crystal & space group & case & method & remark & result \\
\hline
Pb4 S1 Se3 & No. 166 & - & PBEsol & - & G$_H$ 30.91 GPa; VRH Young's modulus 78.20 GPa; elastic modulus C$_{11}$ 94.86 GPa; elastic modulus C$_{12}$ 28.44 GPa; elastic modulus C$_{13}$ 43.33 GPa \\
As2 O8 Sr3 & No. 166 & - & r2SCAN & - & V/N 13.9 Å³ per atom \\
K3HCl2 & P-3m1 & - & PBEsol & doubtful & hole conductivity effective mass (directional harmonic mean) 5.001 m₀ \\
Fm-3m Pt(100) on Fm-3m Co2MnGa(110), fit 3 & - & - & r2SCAN+rVV10 & - & interface separation energy 5.01 J m-2; minimum interfacial distance 2.53 Å; work function difference (Pt minus Co$_2$MnGa) 1.05 eV \\
Mo1 Nb1 Ta2 & No. 216 & at the lattice parameters of NbW$_2$Mo & BLYP & - & density of states within about 0.2 eV of the Fermi energy 1.071 states/eV per atom \\
Ta2CrRu & Fm-3m & on the lattice of Ta2WRu & LDA & - & density of states within about 0.2 eV of the Fermi energy 0.321 states/eV per atom; Fermi-surface average of v$_F$ 4.354 10⁵ m/s; maximum site-projected spin moment 0.000 μ_B \\
Ag2 Ba1 S2 & No. 62 & - & HSE06 & - & calculated E$_g$^dir 1.38 eV; bandgap calculated with spin–orbit coupling (SOC) 1.37 eV \\
L10 PdCd & - & neutral vacant cadmium site, 32-atom simulation cell & MN15-L & - & density of states within about 0.4 eV of the Fermi energy 0.253 states/eV per atom \\
Ca3 Na2 O10 Si3 & No. 15 & - & r2SCAN & - & constant-volume specific heat (Cv, 298 K) 0.775 J/(g K) \\
orthorhombic-I ZrO$_2$ & - & temp. 600 K & r2SCAN & - & phonon thermal conductivity along the a axis 5.2 W m-1 K-1; b-axis lattice thermal conductivity 4.7 W m-1 K-1; LTC along the c-axis 4.0 W m-1 K-1 \\
L12 TiCo$_3$ & No. 221 & - & MEAM (force field) & without LO-TO splitting & ω$_{max}$(Γ) 278 cm^-1 \\
Mo1 Ni7 & No. 187 & - & r2SCAN & - & V/N 11.0 Å³ per atom \\